| formula | symmetry | theory | net magnetic moment μ [μ_B/atom] |
|---|---|---|---|
| Li3CeSc2Te6 | C2/m | r²SCAN+rVV10 | 0.00 |